DFT results

When the lithium calcium cerium telluride Li$_2$CaCeTe$_4$ [P2/m] is calculated with HSE, the computed least direct gap is 1.42 eV, the computed band gap with spin-orbit coupling is 0.75 eV and the computed least direct gap with spin-orbit coupling is 1.25 eV.
We ran phonons at Γ and the response to a field (r2SCAN+rVV10) on Cu$_2$BaSiTe$_4$ [Cc] (temperature: 600, bands: hse06, carriers: holes, doping: 19) and found that its static permittivity, as AMSET was given it is 11.7 and its polar phonon's effective energy is 16 meV.
When p-type conduction in RhAsS$_4$ [C2/m] is calculated with r2SCAN+SOC (remark: The undoped crystal's own electrons and holes change the coefficient by 10 μV/K or more up to 10¹⁹ per cm³ at 900 K, and the second set's often at heavier doping and lower temperature too. Those values hang on the gap, and on giving electrons and holes the same relaxation time. r2SCAN usually makes a gap too narrow. HSE06 gives these bands a gap of 1.41 eV), the Seebeck coefficient at 300 K (doping 1e+18 per cm³) is 713 μV/K, the Seebeck coefficient at 300 K (doping 1e+19 per cm³) is 515 μV/K, the Seebeck coefficient at 300 K (doping 1e+20 per cm³) is 319 μV/K and the Seebeck coefficient at 300 K (doping 1e+21 per cm³) is 140 μV/K.
We ran r²SCAN on the strontium zinc oxide SrZn$_2$O$_3$ [Immm] and found that its highest mode slope is 6.2 cm-1/GPa, its highest mode Gruneisen parameter is 1.41, its least Gruneisen parameter of modes from 50 cm-1 is 0.3 and its bulk modulus is 132 GPa.
When CuPO$_4$ [I-4] is calculated with r2SCAN shifted to the HSE06 gap, the computed onset above band gap is 0.49 eV, the onset of direct absorption at 10 per μm is 2.30 eV, the direct absorption at 589 nm is 0.00 per μm and the efficiency of an ideal solar cell 0.5 μm thick by direct absorption is 12.6 %.
We ran r²SCAN on the V-Cu compound V$_5$Cu [Cmmm] and found that its plasma frequency is 3.31 eV, its rms Fermi velocity is 2.49 ×10⁵ m/s, its resistivity times mean free path is 12.0 ×10⁻¹⁶ Ω m², its lowest plasma frequency is 2.78 eV, its highest plasma frequency is 3.87 eV and its resistivity times mean free path along best axis is 8.89 ×10⁻¹⁶ Ω m².
We ran r2SCAN+rVV10 on the tantalum niobium selenide TaNb$_3$Se$_8$ [R-3m] and found that its volume is 22.6 Å³ per atom.
When La14ScMg [P4/mmm] is calculated with r²SCAN, the electrons per atom (filled shells, La 5d) is 2.4, the band centre from the Fermi level (filled shells, La 5d) is -0.87 eV, the electrons per atom (filled shells, La 4f) is 0.1, the band centre from the Fermi level (filled shells, La 4f) is -0.54 eV, the electrons per atom (filled shells, Sc 3d) is 1.5 and the band centre from the Fermi level (filled shells, Sc 3d) is -0.63 eV.